Simulation summary

At the r²SCAN+rVV10 level, tetragonal Ba$_{8}$P$_{5}$I (space group #82) shows a calculated band gap of 1.39 eV.

At the r2SCAN level, trigonal Ti$_{8}$C$_{3}$As$_{2}$N$_{3}$ (space group #164) shows an electrons per atom (filled shells, Ti 3d) of 2.7, a band centre from the Fermi level (filled shells, Ti 3d) of -3.18 eV, an electrons per atom (filled shells, C 2p) of 3.4, a band centre from the Fermi level (filled shells, C 2p) of -3.36 eV, an electrons per atom (filled shells, As 4s) of 1.6 and a band centre from the Fermi level (filled shells, As 4s) of -11.61 eV.

According to r²SCAN+U, SrCaCrNbO6 (space group Pc) has a net moment of 0.00 μB/atom.

According to derived from AMSET without the carriers' screening of phonons (r²SCAN's bands fitted to HSE06's, with spin-orbit coupling), and from the phonons' Boltzmann equation (r²SCAN+rVV10), tetragonal calcium tin telluride CaSn$_{4}$Te$_{5}$ (space group #87) (temperature: 300) has a peak figure of merit with holes at 600 K for the lattice scaled from 300 K of 1.91.

At the r²SCAN+rVV10 level, monoclinic potassium copper magnesium chloride K$_{2}$Cu$_{2}$MgCl$_{6}$ (space group #12) shows a mean Bader basin volume (K) of 21.7 Å³, a mean Bader basin volume (Cu) of 15.2 Å³, a mean Bader basin volume (Mg) of 5.5 Å³ and a mean Bader basin volume (Cl) of 30.6 Å³.

At the r2SCAN level, Pd8ZnP2 (space group C2/m) shows a width of hyperbolic range of 0.00 eV and a mean interband ε2 from 800 to 2500 nm of 42.

According to r2SCAN, orthorhombic palladium copper selenide Pd$_{6}$CuSe$_{2}$ (space group #69) has an electrons per atom (filled shells, Pd 4d) of 9.3, a band centre from the Fermi level (filled shells, Pd 4d) of -2.58 eV, an electrons per atom (filled shells, Cu 3d) of 9.8, a band centre from the Fermi level (filled shells, Cu 3d) of -2.10 eV, an electrons per atom (filled shells, Se 4p) of 4.2 and a band centre from the Fermi level (filled shells, Se 4p) of -5.26 eV.

At the r²SCAN+rVV10 level, triclinic NdPSe$_{4}$ (space group #2) (remark: 4f levels left out) shows an energy above hull of 26 meV/atom and a density of 4.85 g/cm³.

At the MS-B86bl level, Mo4CuGeC2 (space group P-6m2) shows an energy of formation of 0.05 eV/atom.

At the r²SCAN+SOC level, n-type conduction in rhombohedral TlClO$_{3}$ (space group #160) shows a Seebeck coefficient at 300 K (doping 1e+18 per cm³) of -629 μV/K, a Seebeck coefficient at 300 K (doping 1e+19 per cm³) of -432 μV/K, a Seebeck coefficient at 300 K (doping 1e+20 per cm³) of -244 μV/K and a Seebeck coefficient at 300 K (doping 1e+21 per cm³) of -97 μV/K.

At the r²SCAN+rVV10 level, AsCl11 (space group P-1) shows a volume of 25.6 Å³/atom.

According to r2SCAN, monoclinic YHF$_{10}$B$_{2}$ (space group #11) (remark: has imaginary modes) has a most imaginary phonon frequency of -24 cm-1, a highest phonon frequency of 3338 cm-1 and a highest longitudinal phonon frequency at gamma of 3338 cm-1.

At the r²SCAN+rVV10 level, monoclinic Rh$_{2}$Te$_{2}$IBr (space group #8) (temperature: 600 K) shows a median speed (heat carriers along the worst direction) of 0.62 km/s and a median lifetime (heat carriers along the worst direction) of 14 ps.

According to HSE06, C5H13ClN2O2 (space group P21) has a calculated least direct gap of 6.68 eV and a calculated band gap with spin-orbit coupling of 6.67 eV.

At the r²SCAN+U level, monoclinic lithium barium plutonium oxide LiBaPuO$_{5}$ (space group #15) shows a nearest neighbours (Pu–O) of 1.92 Å, a nearest neighbours (Li–O) of 2.00 Å and a nearest neighbours (Ba–O) of 2.58 Å.

According to HSE06+D3(BJ), Ge4S2Se5Te (space group P3m1) has a density of states within about 0.4 eV of the Fermi level of 0.193 states/eV per atom.